Computed values

compound, space group, case, functional, result
vivianite-type Ni₃(PO₄)₂·8H₂O, -, for T = 300 K, r2SCAN+U+rVV10, cubic force at classical thermal amplitudes (% of harmonic) 16
RbCrCl₃ (rubidium chromium chloride), C2/c, for T = 300 K, r2SCAN+U+rVV10, cubic force at classical thermal amplitudes (% of harmonic) 24; four-phonon scattering as a percentage of all scattering of heat-carrying phonons 17; off-diagonal contribution to lattice thermal conductivity in percent 37
CuGaTeS, Cc, for T = 300 K, DFT (r2SCAN), cubic force at classical thermal amplitudes (% of harmonic) 20; four-phonon scattering as a percentage of all scattering of heat-carrying phonons 12; off-diagonal contribution to lattice thermal conductivity in percent 1
Li3CeBi2, P-3m1, at 300 K, DFT (r2SCAN), cubic force at classical thermal amplitudes (% of harmonic) 21; four-phonon scattering as a percentage of all scattering of heat-carrying phonons 25; off-diagonal contribution to lattice thermal conductivity in percent 2
PtSi3As2, P1, at 600 K, DFT (r2SCAN), cubic force at classical thermal amplitudes (% of harmonic) 19; four-phonon scattering as a percentage of all scattering of heat-carrying phonons 6; off-diagonal contribution to lattice thermal conductivity in percent 1
MnRh₂S₄ (manganese rhodium sulfide), Fd-3m, for T = 600 K, DFT (r2SCAN), cubic force at classical thermal amplitudes (% of harmonic) 21; four-phonon scattering as a percentage of all scattering of heat-carrying phonons 8; off-diagonal contribution to lattice thermal conductivity in percent 2
Cu₂BeGeTe₄, I-4, for T = 300 K, r2SCAN+rVV10, cubic force at classical thermal amplitudes (% of harmonic) 20; four-phonon scattering as a percentage of all scattering of heat-carrying phonons 13; off-diagonal contribution to lattice thermal conductivity in percent 0.00
Gd2HfO5, C2/c, at 300 K, DFT (r2SCAN), cubic force at classical thermal amplitudes (% of harmonic) 15; four-phonon scattering as a percentage of all scattering of heat-carrying phonons 13; off-diagonal contribution to lattice thermal conductivity in percent 23
Cu₂MnSiTe₄, I-42m, for T = 300 K, r2SCAN+rVV10, cubic force at classical thermal amplitudes (% of harmonic) 21; four-phonon scattering as a percentage of all scattering of heat-carrying phonons 17; off-diagonal contribution to lattice thermal conductivity in percent 1
CuPtF₆ (copper platinum fluoride), P-1, for T = 600 K, DFT (r2SCAN), cubic force at classical thermal amplitudes (% of harmonic) 25; four-phonon scattering as a percentage of all scattering of heat-carrying phonons 17; off-diagonal contribution to lattice thermal conductivity in percent 32
CdAlSbS, R3m, for T = 600 K, r2SCAN+rVV10, cubic force at classical thermal amplitudes (% of harmonic) 26; four-phonon scattering as a percentage of all scattering of heat-carrying phonons 29; off-diagonal contribution to lattice thermal conductivity in percent 2
Mo2SeS3, P-6m2, at 300 K, r2SCAN+rVV10, cubic force at classical thermal amplitudes (% of harmonic) 12; four-phonon scattering as a percentage of all scattering of heat-carrying phonons 2; off-diagonal contribution to lattice thermal conductivity in percent 0.00
Ca₃Ce₂ZrN₆ (calcium cerium zirconium nitride), C2/m, for T = 300 K, DFT (r2SCAN), cubic force at classical thermal amplitudes (% of harmonic) 12; four-phonon scattering as a percentage of all scattering of heat-carrying phonons 7; off-diagonal contribution to lattice thermal conductivity in percent 8
SrCa₂Se₃ (strontium calcium selenide), P-3m1, for T = 600 K, r2SCAN+rVV10, cubic force at classical thermal amplitudes (% of harmonic) 26; four-phonon scattering as a percentage of all scattering of heat-carrying phonons 20; off-diagonal contribution to lattice thermal conductivity in percent 5
Pb2HgO2I2, C2/m, at 600 K, r2SCAN+rVV10, cubic force at classical thermal amplitudes (% of harmonic) 29; four-phonon scattering as a percentage of all scattering of heat-carrying phonons 22; off-diagonal contribution to lattice thermal conductivity in percent 19
Pr₂SiO₄Te, Pbcm, for T = 300 K, DFT (r2SCAN), cubic force at classical thermal amplitudes (% of harmonic) 15; four-phonon scattering as a percentage of all scattering of heat-carrying phonons 9; off-diagonal contribution to lattice thermal conductivity in percent 8
half-Heusler HfCoSb, -, for T = 600 K, DFT (r2SCAN), cubic force at classical thermal amplitudes (% of harmonic) 16; four-phonon scattering as a percentage of all scattering of heat-carrying phonons 6; off-diagonal contribution to lattice thermal conductivity in percent 1
AlB2-type YB2, P6/mmm, at 600 K, DFT (r2SCAN), cubic force at classical thermal amplitudes (% of harmonic) 18; four-phonon scattering as a percentage of all scattering of heat-carrying phonons 11; off-diagonal contribution to lattice thermal conductivity in percent 1
SrMn₂S₄ (strontium manganese sulfide), Fdd2, for T = 300 K, DFT (r2SCAN), cubic force at classical thermal amplitudes (% of harmonic) 21; four-phonon scattering as a percentage of all scattering of heat-carrying phonons 8; off-diagonal contribution to lattice thermal conductivity in percent 8
BaW₂TeO₉, P2₁, for T = 300 K, DFT (r2SCAN), cubic force at classical thermal amplitudes (% of harmonic) 14; four-phonon scattering as a percentage of all scattering of heat-carrying phonons 13; off-diagonal contribution to lattice thermal conductivity in percent 26
PbSnS₃ (lead tin sulfide), Pnma, for T = 300 K, r2SCAN+rVV10, cubic force at classical thermal amplitudes (% of harmonic) 17; four-phonon scattering as a percentage of all scattering of heat-carrying phonons 9; off-diagonal contribution to lattice thermal conductivity in percent 9
ZnCoFe₄O₈ (zinc cobalt iron oxide), F-43m, for T = 600 K, r2SCAN+U, cubic force at classical thermal amplitudes (% of harmonic) 24; four-phonon scattering as a percentage of all scattering of heat-carrying phonons 10; off-diagonal contribution to lattice thermal conductivity in percent 7
SrCa₂Sb₂ (strontium calcium antimonide), P-3m1, for T = 300 K, r2SCAN+rVV10, cubic force at classical thermal amplitudes (% of harmonic) 19; four-phonon scattering as a percentage of all scattering of heat-carrying phonons 8; off-diagonal contribution to lattice thermal conductivity in percent 2
elpasolite Cs₂NaScF₆, -, for T = 300 K, DFT (r2SCAN), cubic force at classical thermal amplitudes (% of harmonic) 24; four-phonon scattering as a percentage of all scattering of heat-carrying phonons 15; off-diagonal contribution to lattice thermal conductivity in percent 12
SrPdPt2O6, Cmmm, at 300 K, DFT (r2SCAN), cubic force at classical thermal amplitudes (% of harmonic) 14; four-phonon scattering as a percentage of all scattering of heat-carrying phonons 8; off-diagonal contribution to lattice thermal conductivity in percent 0.00
MgO (magnesium oxide), P6₃/mmc, for T = 300 K, DFT (r2SCAN), cubic force at classical thermal amplitudes (% of harmonic) 12; four-phonon scattering as a percentage of all scattering of heat-carrying phonons 11; off-diagonal contribution to lattice thermal conductivity in percent 5
1T-PtS₂, -, for T = 300 K, r2SCAN+rVV10, cubic force at classical thermal amplitudes (% of harmonic) 12; four-phonon scattering as a percentage of all scattering of heat-carrying phonons 4; off-diagonal contribution to lattice thermal conductivity in percent 0.00
CaGa4O7, C2/c, at 600 K, DFT (r2SCAN), cubic force at classical thermal amplitudes (% of harmonic) 23; four-phonon scattering as a percentage of all scattering of heat-carrying phonons 16; off-diagonal contribution to lattice thermal conductivity in percent 19
GaOF, P4₁2₁2, for T = 300 K, DFT (r2SCAN), cubic force at classical thermal amplitudes (% of harmonic) 15; four-phonon scattering as a percentage of all scattering of heat-carrying phonons 7; off-diagonal contribution to lattice thermal conductivity in percent 3
LuZnPO, R-3m, for T = 300 K, DFT (r2SCAN), cubic force at classical thermal amplitudes (% of harmonic) 18; four-phonon scattering as a percentage of all scattering of heat-carrying phonons 7; off-diagonal contribution to lattice thermal conductivity in percent 3
Ca2N2F, C2/c, at 600 K, DFT (r2SCAN), cubic force at classical thermal amplitudes (% of harmonic) 28; four-phonon scattering as a percentage of all scattering of heat-carrying phonons 15; off-diagonal contribution to lattice thermal conductivity in percent 10
FeOF, P42/m, at 600 K, r2SCAN+U, cubic force at classical thermal amplitudes (% of harmonic) 22; four-phonon scattering as a percentage of all scattering of heat-carrying phonons 12; off-diagonal contribution to lattice thermal conductivity in percent 16